DFT results

hexagonal Lu2IrSi3 [P6/mmm, #191]
functional: r²SCAN+rVV10
unit-cell volume (12 atoms): 216.1 Å³